First-principles data

Li3Sm2YTe6 (C2/m) was studied in HSE (remark: 4f levels left out), where its theoretical smallest direct gap equals 2.15 eV, its theoretical band gap including spin-orbit coupling equals 1.18 eV and its theoretical lowest direct bandgap including spin-orbit interaction equals 2.05 eV.
Within HSE, Sr3CaB8O16 (P-1, triclinic) is found to have a theoretical smallest direct gap of 7.48 eV.
Within HSE06+D3, AgAsSe2 (R-3m) is found to have a theoretical smallest direct gap of 1.23 eV. Measurements on AgAsSe2 (rocksalt (B1), Fm-3m) find a band gap of 0.9 eV.
Na2AgPbF8 (Cmmm) was studied in HSE, where its theoretical smallest direct gap equals 3.05 eV and its theoretical band gap including spin-orbit coupling equals 3.00 eV.